Computed values

Calculations on AlCoSb in F-43m, No. 216 with DFT (PBEsol) yield a cell volume V (Z = 4) of 197.2 Å³. Calculations on KSe in Cmce, No. 64 with DFT (PBEsol) yield a cell volume V (16 atoms) of 536.2 Å³ and a volume per atom of 33.51 Å³. Calculations on ZnAgTi in P6₃/mmc, No. 194 with DFT (PBEsol) yield a cell volume V of 91.98 Å³ and a number of atoms in the cell of 6. Calculations on Al₆Ga₃ZrHf₂ in Fmmm, No. 69 with DFT (PBEsol) yield a cell volume V (Z = 4) of 814.2 Å³. Calculations on EuBF₄Cl in Pmn2₁, No. 31 with PBE+U yield a cell volume V (14 atoms) of 214.3 Å³. With r2SCAN meta-GGA, we obtain for CuGdO₂ in P6₃/mmc, No. 194 a cell volume V of 128.0 Å³ and a number of formula units Z of 2. With SevenNet-l3i5+D3(BJ) (machine-learned potential), we obtain for Bi₃ScSb₂Te₉ in P3m1, No. 156 a cell volume V of 481.5 Å³ and a number of formula units Z of 1. With r²SCAN+U, we obtain for Ti₃MgLi₂O₈ in R-3m, No. 166 a cell volume V (hexagonal axes, Z = 3) of 443.9 Å³. With HSE06 hybrid DFT, we obtain for ZnMgAs₄ in F222, No. 22 a cell volume V (24 atoms) of 545.3 Å³. With rev-vdW-DF2, we obtain for Co₃CeB₂ in P6/mmm, No. 191 a cell volume V (Z = 1) of 65.46 Å³. Calculations on Al₃PtW₂ in R-3m, No. 166 with HSE06 hybrid DFT yield a cell volume V (hexagonal axes, Z = 3) of 262.2 Å³ and a volume per atom of 14.57 Å³. With DFT (PBEsol), we obtain for CaN6 in P21/m a cell volume V of 180.4 Å³ and a number of atoms in the cell of 14. With r2SCAN meta-GGA, we obtain for GaNi₂Sc₃ in P4/mmm, No. 123 a cell volume V (Z = 1) of 99.71 Å³. With AM05, we obtain for Ni₃Hf₂Si₄ in P-3m1, No. 164 a cell volume V of 134.8 Å³ and a number of formula units Z of 1. With r2SCAN meta-GGA, we obtain for Pt₂FeW in P4/mmm, No. 123 a cell volume V (4 atoms) of 58.44 Å³. Calculations on GaNiCr₄S₈ in F-43m, No. 216 with MACE-MPA-0 (machine-learned potential) yield a cell volume V of 979.3 Å³ and a number of atoms in the cell of 56.